Calculated properties

r2SCAN run on CaCu3P2 (C2/m) finished: incompressibility = 101 GPa
r2SCAN run on Co4Sn6Te3S3 (R3, #146) finished: incompressibility = 87 GPa
PET-OMat-S (machine-learned potential) run on ZrVSb (I4/mmm, #139) finished: incompressibility = 123 GPa
r2SCAN run on Ca2MgIr2 (Immm, #71) finished: incompressibility = 81 GPa
r2SCAN run on MgNi2P (Pnma, #62) finished: incompressibility = 149 GPa
r2SCAN run on NaSrBr3 (Cmcm, #63) finished: incompressibility = 25 GPa
r2SCAN+rVV10 run on YNbB4 (P6/mmm, #191) finished: incompressibility = 227 GPa
MACE-MPA-0 (machine-learned potential) run on Sr2PtAl (R3m, #160) finished: incompressibility = 24 GPa